DFT results

PET-OMat-S (machine-learned potential) predicts that CaFe2P2 (space group I4/mmm) has a conventional cell volume of 144.5 Å³ and a number of formula units Z of 2.
r2SCAN+U gives Ni13O20 (space group P-1) a cell volume (33 atoms) of 302.6 Å³.
r2SCAN+rVV10 predicts that Cl6 S1 Zn4 (space group No. 216) has a conventional cell volume of 1171 Å³ and a number of atoms in the cell of 44.
rSCAN gives zincblende LiBr a unit cell volume (Z = 4) of 201.1 Å³.
DFT-PBE gives tetragonal rutile VO₂ a volume of the unit cell of 60.36 Å³, a number of atoms in the cell of 6 and a volume per atom of 10.06 Å³.
r2SCAN+rVV10 gives Ga1 I4 K1 Tl2 (space group No. 10) a conventional cell volume of 323.3 Å³, a number of atoms in the cell of 8 and a volume per atom of 40.41 Å³.
r2SCAN+rVV10 predicts that SrPbMnO4 (space group I4mm) has a unit cell volume (Z = 2) of 180.0 Å³ and a volume per atom of 12.86 Å³.
PET-OMAD-S (machine-learned potential) predicts that Ge1 Hf2 (space group No. 140) has a cell volume V (12 atoms) of 226.1 Å³ and a volume per atom of 18.84 Å³.
DFT-r2SCAN gives Co2 Ni1 W1 (space group No. 139) a volume of the unit cell (Z = 2) of 91.29 Å³.
PET-MAD-S 1.6 (machine-learned potential) gives Cu4 Hf1 Mg1 (space group No. 216) a unit cell volume (Z = 4) of 338.5 Å³ and a volume per atom of 14.10 Å³.
r2SCAN+rVV10 gives Sn2Nb2O5 (space group P21/c) a conventional cell volume of 1102 Å³ and a number of formula units Z of 8.
rev-vdW-DF2 predicts that Ge1 In1 Te1 (space group No. 166) has a unit cell volume (hexagonal axes, Z = 6) of 570.1 Å³.